First-principles data

Within AM05, Mn₂N [P3̄1m] (spins 120° order) (remark: doubtful: it includes the strain energy of another functional's geometry) is found to have an energy relative to the ferromagnetically initialized state of -10.79 meV per Mn atom.
MnPdLaGe₂ [I4̄m2] (spins up-up-down) was studied in DFT-PBEsol (remark: doubtful), where its energy relative to the ferromagnetically initialized state equals 17.14 meV per Mn atom.